* wurtzite-stannite Ag2HgSnSe4: r2SCAN + SOC (remark: The undoped crystal's own electrons and holes change the coefficient by 10 μV/K or more up to 10¹⁹ per cm³ at 300 K, up to 10²⁰ at 600 K and up to 10²⁰ at 900 K, and the second set's often at heavier doping and lower temperature too. Those values, of which some even have their sign reversed, hang on the gap, and on giving electrons and holes the same relaxation time. r2SCAN usually makes a gap too narrow. HSE06 gives these bands a gap of 0.41 eV) undoped conductivity σ along lattice vector a divided by scattering time τ at 300 K 1.1 ×10¹⁸ per Ω m s, undoped conductivity σ along lattice vector a divided by scattering time τ at 600 K 2.3 ×10¹⁸ per Ω m s, undoped conductivity σ along lattice vector a divided by scattering time τ at 900 K 3.9 ×10¹⁸ per Ω m s, b-axis electrical conductivity per relaxation time σ/τ of the undoped material at 300 K 0.41 ×10¹⁸ per Ω m s, b-axis electrical conductivity per relaxation time σ/τ of the undoped material at 600 K 1.3 ×10¹⁸ per Ω m s, b-axis electrical conductivity per relaxation time σ/τ of the undoped material at 900 K 2.5 ×10¹⁸ per Ω m s
* Re2SbO6 (space group No. 15): r2SCAN + SOC (remark: The undoped crystal's own electrons and holes change the coefficient by 10 μV/K or more up to 10²¹ per cm³ at 300 K, up to 10²¹ at 600 K and up to 10²¹ at 900 K, and the second set's often at heavier doping and lower temperature too. Those values, of which some even have their sign reversed, hang on the overlap, and on giving electrons and holes the same relaxation time. r2SCAN can close a real gap. HSE06 gives these bands no gap) relaxation-time-normalized conductivity at 300 K (undoped, third-highest principal value) 7.4 ×10¹⁸ per Ω m s, relaxation-time-normalized conductivity at 600 K (undoped, third-highest principal value) 7.5 ×10¹⁸ per Ω m s, relaxation-time-normalized conductivity at 900 K (undoped, third-highest principal value) 7.7 ×10¹⁸ per Ω m s